Calculated properties

Formula & Symmetry & Theory & Result \\
\hline
F6 Ni2 Rb1 & Fd$\bar{3}$m, No. 227 & r²SCAN+U & 3d-projected local density of states at the Fermi level per eV per nickel atom 0.32; 2p-projected local density of states at the Fermi level per eV per fluorine atom 0.13 \\
Be13 Tm1 & Fm$\bar{3}$c, No. 226 & r2SCAN & 5d-projected local density of states at the Fermi level per eV per thulium atom 0.54 \\
Al2 B1 Ni6 & Fm$\bar{3}$m, No. 225 & r2SCAN & 3d-projected local density of states at the Fermi level per eV per nickel atom 0.59; 3p-projected local density of states at the Fermi level per eV per aluminum atom 0.36; 2p-projected local density of states at the Fermi level per eV per boron atom 0.19 \\
B1 C1 Y2 & C2/m, No. 12 & r²SCAN+rVV10 & 4d-projected local density of states at the Fermi level per eV per yttrium atom 0.60; 2p-projected local density of states at the Fermi level per eV per boron atom 0.14; 2p-projected local density of states at the Fermi level per eV per carbon atom 0.12 \\
Li2Y2Ge3 & Cmcm & r2SCAN & 4d-projected local density of states at the Fermi level per eV per yttrium atom 0.37; 4s-projected local density of states at the Fermi level per eV per germanium atom 0.012; 4p-projected local density of states at the Fermi level per eV per germanium atom 0.18 \\
Sb5 Sc6 Se1 & C2/m, No. 12 & r2SCAN & 3d-projected local density of states at the Fermi level per eV per scandium atom 0.37; 5s-projected local density of states at the Fermi level per eV per antimony atom 0.001; 5p-projected local density of states at the Fermi level per eV per antimony atom 0.064; 4p-projected local density of states at the Fermi level per eV per selenium atom 0.036 \\
Ru3 V1 & P6$_3$/mmc, No. 194 & r2SCAN & 3d-projected local density of states at the Fermi level per eV per vanadium atom 1.43; 4d-projected local density of states at the Fermi level per eV per ruthenium atom 1.04 \\
Ge13 Sb13 Te32 & P1, No. 1 & r²SCAN+rVV10 & 4s-projected local density of states at the Fermi level per eV per germanium atom 0.014; 4p-projected local density of states at the Fermi level per eV per germanium atom 0.094; 5s-projected local density of states at the Fermi level per eV per antimony atom 0.010; 5p-projected local density of states at the Fermi level per eV per antimony atom 0.34; 5s-projected local density of states at the Fermi level per eV per tellurium atom 0.019; 5p-projected local density of states at the Fermi level per eV per tellurium atom 0.068 \\
Ru1 V2 & C2/m, No. 12 & r2SCAN & 3d-projected local density of states at the Fermi level per eV per vanadium atom 0.72; 4d-projected local density of states at the Fermi level per eV per ruthenium atom 0.44 \\
MgPdAu2 & P4/mmm & r2SCAN & 4d-projected local density of states at the Fermi level per eV per palladium atom 0.082; 5d-projected local density of states at the Fermi level per eV per gold atom 0.060 \\
Ga1 La2 Zn1 & P4/mmm, No. 123 & r2SCAN & 5d-projected local density of states at the Fermi level per eV per lanthanum atom 1.40; 4f-projected local density of states at the Fermi level per eV per lanthanum atom 0.16; 3d-projected local density of states at the Fermi level per eV per zinc atom 0.019; 4s-projected local density of states at the Fermi level per eV per gallium atom 0.036; 4p-projected local density of states at the Fermi level per eV per gallium atom 0.93 \\
Au3 Ca2 Ga2 & Cmcm, No. 63 & r2SCAN & 3d-projected local density of states at the Fermi level per eV per calcium atom 0.32; 5d-projected local density of states at the Fermi level per eV per gold atom 0.056; 4s-projected local density of states at the Fermi level per eV per gallium atom 0.064; 4p-projected local density of states at the Fermi level per eV per gallium atom 0.39 \\
Ag8 La1 Sn3 & P3m1, No. 156 & r2SCAN & 5d-projected local density of states at the Fermi level per eV per lanthanum atom 0.73; 4f-projected local density of states at the Fermi level per eV per lanthanum atom 0.091; 4d-projected local density of states at the Fermi level per eV per silver atom 0.040; 5s-projected local density of states at the Fermi level per eV per tin atom 0.096; 5p-projected local density of states at the Fermi level per eV per tin atom 0.49 \\
C1 In1 Sc2 & P6$_3$/mmc, No. 194 & r2SCAN & 3d-projected local density of states at the Fermi level per eV per scandium atom 0.24; 5s-projected local density of states at the Fermi level per eV per indium atom 0.065; 5p-projected local density of states at the Fermi level per eV per indium atom 0.43; 2p-projected local density of states at the Fermi level per eV per carbon atom 0.016 \\
Al8 Fe1 Rh2 & Immm, No. 71 & r2SCAN & 3d-projected local density of states at the Fermi level per eV per iron atom 0.39; 4d-projected local density of states at the Fermi level per eV per rhodium atom 0.13; 3p-projected local density of states at the Fermi level per eV per aluminum atom 0.12 \\
Au2 Fe1 Pd1 & P4/mmm, No. 123 & r2SCAN & 3d-projected local density of states at the Fermi level per eV per iron atom 0.71; 4d-projected local density of states at the Fermi level per eV per palladium atom 0.29; 5d-projected local density of states at the Fermi level per eV per gold atom 0.10 \\
Cu1 Hf1 Se5 Sr2 & Cmc2$_1$, No. 36 & r²SCAN+rVV10 & 4d-projected local density of states at the Fermi level per eV per strontium atom 0.042; 3d-projected local density of states at the Fermi level per eV per copper atom 0.70; 5d-projected local density of states at the Fermi level per eV per hafnium atom 0.13; 4p-projected local density of states at the Fermi level per eV per selenium atom 0.46 \\
Cu2 Ga1 In1 Ni2 Ti2 & P$\bar{4}$m2, No. 115 & r2SCAN & 4p-projected local density of states at the Fermi level per eV per gallium atom 0.24 \\
Co4 Ga1 Si3 Sr2 & P4mm, No. 99 & r2SCAN & 4d-projected local density of states at the Fermi level per eV per strontium atom 0.23; 3d-projected local density of states at the Fermi level per eV per cobalt atom 0.48; 4s-projected local density of states at the Fermi level per eV per gallium atom 0.037; 4p-projected local density of states at the Fermi level per eV per gallium atom 0.26; 3p-projected local density of states at the Fermi level per eV per silicon atom 0.22 \\
Al2 Hf1 O9 Sr3 & P$\bar{3}$m1, No. 164 & r2SCAN & 4d-projected local density of states at the Fermi level per eV per strontium atom 0.035; 3p-projected local density of states at the Fermi level per eV per aluminum atom 0.006; 5d-projected local density of states at the Fermi level per eV per hafnium atom 0.017; 2p-projected local density of states at the Fermi level per eV per oxygen atom 0.52 \\
La1 Ru4 Y1 & R3m, No. 160 & r2SCAN & 5d-projected local density of states at the Fermi level per eV per lanthanum atom 0.25; 4f-projected local density of states at the Fermi level per eV per lanthanum atom 0.083; 4d-projected local density of states at the Fermi level per eV per yttrium atom 0.24; 4d-projected local density of states at the Fermi level per eV per ruthenium atom 1.30 \\
Ba3 Ge4 Sn2 & C2/m, No. 12 & r2SCAN & 5d-projected local density of states at the Fermi level per eV per barium atom 0.064; 5s-projected local density of states at the Fermi level per eV per tin atom 0.006; 5p-projected local density of states at the Fermi level per eV per tin atom 0.035; 4s-projected local density of states at the Fermi level per eV per germanium atom 0.013; 4p-projected local density of states at the Fermi level per eV per germanium atom 0.046 \\
Ta2CoB2 & Immm & r2SCAN & 5d-projected local density of states at the Fermi level per eV per tantalum atom 0.41; 3d-projected local density of states at the Fermi level per eV per cobalt atom 0.86; 2p-projected local density of states at the Fermi level per eV per boron atom 0.087 \\
Ir1 Ru1 V2 & Immm, No. 71 & r2SCAN & 3d-projected local density of states at the Fermi level per eV per vanadium atom 0.54; 4d-projected local density of states at the Fermi level per eV per ruthenium atom 0.35; 5d-projected local density of states at the Fermi level per eV per iridium atom 0.19 \\
TmRu2Si2 & I4/mmm & r2SCAN & 5d-projected local density of states at the Fermi level per eV per thulium atom 0.54; 4d-projected local density of states at the Fermi level per eV per ruthenium atom 0.49; 3p-projected local density of states at the Fermi level per eV per silicon atom 0.17 \\
Lu3 Ru1 & Pnma, No. 62 & r2SCAN & 5d-projected local density of states at the Fermi level per eV per lutetium atom 0.52; 4f-projected local density of states at the Fermi level per eV per lutetium atom 0.002; 4d-projected local density of states at the Fermi level per eV per ruthenium atom 0.22 \\
Mg1 Pd14 Sn1 & P4/mmm, No. 123 & r2SCAN & 4d-projected local density of states at the Fermi level per eV per palladium atom 1.09; 5s-projected local density of states at the Fermi level per eV per tin atom 0.086; 5p-projected local density of states at the Fermi level per eV per tin atom 0.27 \\
Ir2 Sn3 Y3 & Cmcm, No. 63 & r2SCAN & 4d-projected local density of states at the Fermi level per eV per yttrium atom 0.53; 5d-projected local density of states at the Fermi level per eV per iridium atom 0.45; 5s-projected local density of states at the Fermi level per eV per tin atom 0.023; 5p-projected local density of states at the Fermi level per eV per tin atom 0.31 \\
ordered Hf$_{0.5}$Ti$_{2.5}$In$_2$ & P4/mmm, No. 123 & r2SCAN & 5d-projected local density of states at the Fermi level per eV per hafnium atom 0.23; 3d-projected local density of states at the Fermi level per eV per titanium atom 0.72; 5s-projected local density of states at the Fermi level per eV per indium atom 0.011; 5p-projected local density of states at the Fermi level per eV per indium atom 0.10 \\
SrAu2Ga3 & C2/m & r2SCAN & 4d-projected local density of states at the Fermi level per eV per strontium atom 0.42; 5d-projected local density of states at the Fermi level per eV per gold atom 0.089; 4s-projected local density of states at the Fermi level per eV per gallium atom 0.057; 4p-projected local density of states at the Fermi level per eV per gallium atom 0.42 \\
Ir1 Rh2 Y3 & P4/mmm, No. 123 & r2SCAN & 4d-projected local density of states at the Fermi level per eV per yttrium atom 0.23; 4d-projected local density of states at the Fermi level per eV per rhodium atom 0.34; 5d-projected local density of states at the Fermi level per eV per iridium atom 0.40 \\
Ge2 Rh2 Sm1 & I4/mmm, No. 139 & r2SCAN & 5d-projected local density of states at the Fermi level per eV per samarium atom 0.79; 4d-projected local density of states at the Fermi level per eV per rhodium atom 0.53; 4s-projected local density of states at the Fermi level per eV per germanium atom 0.026; 4p-projected local density of states at the Fermi level per eV per germanium atom 0.27 \\